r2SCAN gives Nb$_4$TcTe$_4$ in #87 a net magnetic moment μ of 0.00 μ_B/atom.

SCAN gives Al$_4$P$_3$As in #160 (remark: doubtful: it includes the strain energy of another functional's geometry) a heat of formation of -0.71 eV per atom.

PBE+D3(BJ) gives MoSeTe in #160 a mean atomic volume of 21.9 Å^3/atom.

MS2 predicts that wurtzite CdS in #186 (+1.5% biaxial strain in the (0001) plane, other dimensions held) has a strain energy E$_s$ of 4.545 meV/atom and a half-trace of the in-plane stress tensor (compression negative) of 1.893 GPa.

WC predicts that a 2D form of SnBiSbTe$_4$ (two layers, parallel, Te over Bi) has a calculated minimum direct energy gap of 0.496 eV.

PBE gives ScInGa$_2$O$_6$ in #146 a unit cell dimension a of 5.280 Å and a lattice constant c of 14.01 Å.

PBE+D3(BJ) gives the neutral point defect Te$_{\mathrm{Ti}}$ in WTiS$_2$Te$_2$ in #187 (24-atom cell, from the pure elements) a formation enthalpy of 2.53 eV.

PET-MAD, harmonic (on a structure that the potential relaxed and DFT didn't) predicts that Mo2H3 in P-3m1 has a minimum optical mode frequency at Γ from a machine-learning force field (MLFF, imaginary modes negative) of 184 cm-1, a highest Γ-point phonon frequency without LO-TO splitting (machine-learning potential) of 1361 cm-1, a lowest phonon frequency at cell-doubling wavevectors from a machine-learning potential (negative if imaginary) of 100 cm-1, a frequency of the most unstable phonon mode with a machine-learned interatomic potential (negative, or 0 if all modes are stable) of 0 cm-1, a phonon ω$_{max}$ (MLIP) of 1361 cm-1 and a MLIP-predicted mean phonon wavenumber of 733 cm-1.

PBE gives CsBa$_2$TaW$_2$O$_8$N$_2$ in #123 a net magnetic moment μ of 0.00 μ_B/atom.

r2SCAN+U predicts that LiFe$_2$AsO$_6$ in #146 has a density of 4.99 g/cm³ and an energy relative to the most stable decomposition products of 55 meV/atom.

PBE predicts that Mg4Ag3Au in Im-3m has a heat of formation of -0.35 eV per atom.

r2SCAN+rVV10 gives Na2SnCl4 in Cmmm a mean atomic volume of 25.9 Å^3/atom.

r2SCAN+rVV10 gives LiVO$_3$ in #64 a mean atomic volume of 13.3 Å^3/atom.

PBEsol predicts that Rh$_3$In$_2$S$_2$ shandite has a resistivity of a square wire of width 8 nm at room temperature of 71.6 uOhm cm.

HSEsol predicts that Rb$_2$IBr in #123 (remark: doubtful: it includes the strain energy of another functional's geometry) has an energy relative to the composition-weighted average of RbI and RbBr in their Fm$\bar{3}$m forms of 17.09 meV/atom.

r2SCAN+rVV10 gives Sn$_2$SeS$_3$ in #166 a net magnetic moment μ of 0.00 μ_B/atom.